Calculated properties

## FeNiAs₂ [No. 11]
DFT-r2SCAN results
unit cell volume (8 atoms): 113.6 Å³
volume per atom: 14.20 Å³

## NbCu3 [P4/mmm]
DFT-r2SCAN results
unit cell volume (Z = 1): 52.51 Å³

## LaNi₂As₂ [No. 164]
DFT-r2SCAN results
unit cell volume (5 atoms): 94.51 Å³

## Hf₅Fe [No. 12]
DFT-PBEsol results
cell volume: 231.5 Å³
number of formula units Z: 2